Computed values

crystal, symmetry, theory, Sommerfeld coefficient γ in r2SCAN [mJ/(mol K²)]
tetragonal Nb5Sb4, I4/m, r2SCAN with the coupling to phonons, 14.70
orthorhombic RaAu, Cmcm, r2SCAN with the coupling to phonons, 4.00
cubic HoCu2In, Fm-3m, r2SCAN with the coupling to phonons, 4.32
Cu2Al, Cmcm, r2SCAN with the coupling to phonons, 2.50
La3Os, Pnma, r2SCAN with the coupling to phonons, 24.57